DFT results

| Crystal | Symmetry | Theory | Remark | Result |
|---|---|---|---|---|
| cesium osmium tungsten oxide Cs2OsWO8 | I-42m, tetragonal | r²SCAN | - | unit cell volume (24 atoms) 504.7 Å³; volume per atom 21.03 Å³ |
| GeSe2 (germanium diselenide) | P6_3mc, hexagonal | rVV10 | doubtful: it relaxed to a cell whose proportions differ from the given one's by over 8% | unit cell volume (6 atoms) 139.5 Å³ |
| BaSi2 | P6/mmm | GGA-PBEsol | - | unit cell volume (3 atoms) 72.40 Å³ |
| barium zirconium tin oxide Ba2ZrSnO6 | P4/mmm, tetragonal | r²SCAN | - | unit cell volume (10 atoms) 144.9 Å³; volume per atom 14.49 Å³ |
| copper cobalt hafnium selenide Cu2CoHfSe4 | I-42m, tetragonal | r²SCAN | - | volume of the unit cell (16 atoms) 360.6 Å³ |
| intermetallic TiRhCoAl | Pmmm, orthorhombic | GGA-PBEsol | - | cell volume 51.93 Å³; number of atoms in the cell 4 |
| lithium cobalt hydride Li4CoH4 | I4/m, tetragonal | r²SCAN | - | volume of the conventional unit cell (18 atoms) 147.6 Å³ |
| Cd2Zn2SSe3 | Pm, monoclinic | GGA-PBE | - | conventional cell volume (8 atoms) 204.6 Å³ |
| lanthanum copper ruthenium oxide La2CuRuO6 | P2_1/c, monoclinic | r²SCAN | - | unit cell volume (20 atoms) 248.4 Å³ |
| magnesium vanadium oxide Mg9V10O24 | P-1, triclinic | r²SCAN+U | - | volume of the unit cell 454.1 Å³; number of formula units Z 1; volume per atom 10.56 Å³ |
| barium nickel uranium selenide BaNiUSe3 | Cmcm, orthorhombic | r²SCAN+rVV10 | - | unit-cell volume 603.4 Å³; number of atoms in the cell 24 |
| Al4GeHfO10 | Amm2, orthorhombic | PBEsol0+SOC | - | cell volume V (32 atoms) 327.5 Å³ |
| iron gallium oxide Fe4Ga2O9 | P-3c1, trigonal | r²SCAN | - | volume of the conventional unit cell (30 atoms) 297.3 Å³ |
| In7AlN4P4 | P3m1, trigonal | PET-OMat-S (machine-learned potential) | - | volume of the unit cell 324.6 Å³; number of formula units Z 1 |
| ZrPtS2Te2 | P3m1 | r²SCAN+rVV10 | - | conventional cell volume 153.5 Å³; number of atoms in the cell 6 |
| lanthanum nickel phosphide LaNiP2 | I-4m2, tetragonal | r²SCAN | - | volume of the unit cell 147.6 Å³; number of formula units Z 2 |
| intermetallic CaPd2In7 | I4/mmm, tetragonal | r²SCAN | - | conventional cell volume 463.4 Å³; number of atoms in the cell 20 |
| cesium beryllium oxide Cs2Be2O3 | P2_1/c, monoclinic | r²SCAN | - | unit cell volume 287.7 Å³; number of formula units Z 2 |
| calcium silver cobalt fluoride CaAgCoF6 | Cc, monoclinic | r²SCAN+U | - | unit cell volume (36 atoms) 464.0 Å³ |
| HfZr3Ni2Ge2Si2 | Cm, monoclinic | r²SCAN | - | unit cell volume 324.7 Å³; number of formula units Z 2 |
| lithium cadmium lead oxide Li2CdPbO4 | I-42m, tetragonal | GGA-PBEsol | - | cell volume V (Z = 2) 202.0 Å³ |
| intermetallic FeCo6Ni5 | P3m1, trigonal | GGA-PBE | - | volume of the conventional unit cell 131.3 Å³; number of formula units Z 1 |
| silver tin antimonide AgSn2Sb | Imma, orthorhombic | GGA-PBEsol | - | unit cell volume (32 atoms) 817.3 Å³ |
| In3BP3Sb | Amm2, orthorhombic | HSE | - | volume of the unit cell 377.8 Å³; number of atoms in the cell 16 |